Calculations on Zr replacing La in GaZnLa3Se7 in P63 with r²SCAN+rVV10 with HSE06 band edges (remark: further charges may be stable) yield a number of unpaired electrons in the +1 charge state of 0.00, a number of unpaired electrons in the 0 charge state of 1 and a number of unpaired electrons in the -2 charge state of 1.
Calculations on K replacing Ba in In2Ba3O6 in I4/mmm (site 4e at 0 0 0.18) with r²SCAN with HSE06 band edges (remark: further charges may be stable) yield a number of unpaired electrons in the 0 charge state of 1 and a number of unpaired electrons in the -1 charge state of 0.00.
Calculations on Se replacing I in rhombohedral SbI3 in R-3 with r²SCAN+rVV10 with HSE06 band edges (remark: further charges may be stable) yield a number of unpaired electrons in the +2 charge state of 1 and a number of unpaired electrons in the -1 charge state of 0.00.
With r²SCAN+rVV10 with HSE06 band edges, we obtain for Mn replacing Zn in ordered ZnTe0.25Se0.75 in R3m (site 3a at 0 0 0.49) a number of unpaired electrons in the 0 charge state of 5.
Calculations on Zn on Se's site in ZnBe3Se4 in P-43m with r²SCAN with HSE06 band edges yield a number of unpaired electrons in the +2 charge state of 0.00, a number of unpaired electrons in the +1 charge state of 1, a number of unpaired electrons in the 0 charge state of 0.00, a number of unpaired electrons in the -1 charge state of 1 and a number of unpaired electrons in the -2 charge state of 0.00.
With r²SCAN with HSE06 band edges, we obtain for Ba vacancy in BaSm2PtO5 in P4/mbm (remark: further charges may be stable) a number of unpaired electrons in the -1 charge state of 1 and a number of unpaired electrons in the -2 charge state of 0.00.
Calculations on N vacancy in Sm2O2(CN2) in P-3m1 with r²SCAN with HSE06 band edges (remark: further charges may be stable) yield a number of unpaired electrons in the +1 charge state of 0.00, a number of unpaired electrons in the 0 charge state of 1, a number of unpaired electrons in the -2 charge state of 1 and a number of unpaired electrons in the -3 charge state of 0.00.
Calculations on Cl on O's site in Ag2SO3 in P21/c (site 4e at 0.31 0.69 0.47) with r²SCAN with HSE06 band edges (remark: further charges may be stable) yield a number of unpaired electrons in the +1 charge state of 0.00, a number of unpaired electrons in the 0 charge state of 1 and a number of unpaired electrons in the -1 charge state of 0.00.
Calculations on a missing Al atom in Al4Ba3O9 in P-1 (site 2i at 0.41 0.18 0.81) with r²SCAN with HSE06 band edges (remark: further charges may be stable) yield a number of unpaired electrons in the +2 charge state of 1, a number of unpaired electrons in the +1 charge state of 2, a number of unpaired electrons in the 0 charge state of 1, a number of unpaired electrons in the -1 charge state of 0.00, a number of unpaired electrons in the -2 charge state of 1 and a number of unpaired electrons in the -3 charge state of 0.00.
Calculations on Ge vacancy in Cu2GeSe3 in Cc with r²SCAN with HSE06 band edges (remark: further charges may be stable) yield a number of unpaired electrons in the -2 charge state of 2.
With r²SCAN with HSE06 band edges, we obtain for interstitial Ca in Ca2HfO4 in Pbam (remark: further charges may be stable) a number of unpaired electrons in the +2 charge state of 0.00, a number of unpaired electrons in the +1 charge state of 1 and a number of unpaired electrons in the 0 charge state of 0.00.
Calculations on Be on Al's site in Li3AlF6 in Pna21 with r²SCAN with HSE06 band edges (remark: further charges may be stable) yield a number of unpaired electrons in the 0 charge state of 1 and a number of unpaired electrons in the -1 charge state of 0.00.
With r²SCAN with HSE06 band edges, we obtain for Mg replacing Y in Y2Ba2O5 in C2/m a number of unpaired electrons in the +1 charge state of 0.00, a number of unpaired electrons in the 0 charge state of 1 and a number of unpaired electrons in the -1 charge state of 0.00.
With r²SCAN with HSE06 band edges, we obtain for Nb replacing Hf in HfBi2CaO6 in R3 a number of unpaired electrons in the +1 charge state of 0.00, a number of unpaired electrons in the 0 charge state of 1, a number of unpaired electrons in the -1 charge state of 0.00 and a number of unpaired electrons in the -3 charge state of 0.00.
Calculations on an O self-interstitial in ordered Hf0.75Zr0.25O2 in P1 with r²SCAN with HSE06 band edges yield a number of unpaired electrons in the +2 charge state of 0.00, a number of unpaired electrons in the +1 charge state of 1, a number of unpaired electrons in the 0 charge state of 0.00 and a number of unpaired electrons in the -2 charge state of 0.00.
Calculations on La replacing Ba in TiBa2S4 in P21/m (site 2e at 0.21 0.25 0.04) with r²SCAN+rVV10 with HSE06 band edges (remark: further charges may be stable) yield a number of unpaired electrons in the +1 charge state of 0.00 and a number of unpaired electrons in the 0 charge state of 1.